DFT results

formula & symmetry & functional & remark & result \\
\hline
AgCu$_3$Au$_3$ & #107 & r2SCAN meta-GGA & - & conventional cell volume (14 atoms) 208.9 Å³ \\
Zr$_2$InAl & #47 & PET-OMat-S (machine-learned potential) & - & cell volume V 83.15 Å³; number of formula units Z 1; volume per atom 20.79 Å³ \\
CaYCo$_2$Al & #44 & MACE-MPA-0 (machine-learned potential) & - & unit cell volume 189.1 Å³; number of atoms in the cell 10 \\
CsSc$_4$GeO$_2$Te$_2$ & #123 & r2SCAN meta-GGA & - & volume of the unit cell (10 atoms) 234.6 Å³ \\
NaYbFeO$_3$ & #12 & r²SCAN+U & - & volume of the unit cell 285.1 Å³; number of atoms in the cell 24 \\
MgGeN$_2$ & #160 & PET-MAD-S 1.6 (machine-learned potential) & - & unit-cell volume (hexagonal axes, 12 atoms) 143.3 Å³ \\
ordered Mg$_{0.5}$Zn$_{0.5}$Te & #156 & PBE+D3 & - & unit cell volume 369.4 Å³; number of atoms in the cell 12 \\
CuSn$_2$Bi$_3$ & #164 & r²SCAN+rVV10 & - & unit cell volume 379.3 Å³; number of formula units Z 2 \\
half-Heusler DyPdBi & - & GGA-PBE & not the ground state & unit-cell volume (12 atoms) 310.9 Å³; volume per atom 25.91 Å³ \\
Pd$_7$SnSb$_2$ & #11 & r2SCAN meta-GGA & - & unit cell volume 1013 Å³; number of atoms in the cell 60; volume per atom 16.89 Å³ \\
InSn$_2$Sb & #51 & r²SCAN+rVV10 & - & volume of the unit cell 282.2 Å³; number of atoms in the cell 8 \\
TaNbPdAu & #99 & r2SCAN meta-GGA & - & unit cell volume 68.12 Å³; number of atoms in the cell 4; volume per atom 17.03 Å³ \\